{"formula": "NbZrCN", "sg": "Pmm2", "xc": "r2SCAN+D3(BJ)-ATM+SOC", "conventional cell volume (8 atoms) [Å³]": 92.58, "volume per atom [Å³]": 11.57}
{"formula": "Ga2PAs", "sg": "#31", "xc": "PET-OMAD-S (machine-learned potential)", "volume of the conventional unit cell [Å³]": 170.7, "number of atoms in the cell": 8}
{"formula": "AlGa2As3", "sg": "#36", "xc": "GFN1-xTB (tight binding)", "unit cell volume [Å³]": 557.0, "number of atoms in the cell": 24}
{"formula": "MnCrV4", "sg": "#123", "xc": "r²SCAN", "volume of the conventional unit cell [Å³]": 73.92, "number of formula units Z": 1}